{"compound": "interface of MgZnO (Mg fraction 0.25) with MgZnO (Mg fraction 0.125) (substrate: Mg0.25Zn0.75O(0001))", "method": "HSE06 + spin-orbit coupling", "remark": "this method failed a lab check: barrier for holes", "ΔE_v (first layer relative to the second layer) [eV]": -0.102}
{"compound": "interface of LaInO3 with BiScO3 (substrate: BiScO3(001))", "method": "a dielectric-dependent hybrid + spin-orbit coupling", "ΔE_v (first layer relative to the second layer) [eV]": -0.617, "theoretical band gap of the first layer [eV]": 4.906, "theoretical band gap of the second layer [eV]": 3.488}